DFT results

Mo3N2Cl11 (Pca21) was studied in r2SCAN+U+rVV10, where its minimum molybdenum–nitrogen bond distance d_min equals 1.67 angstrom and its minimum molybdenum–chlorine bond distance d_min equals 2.26 angstrom.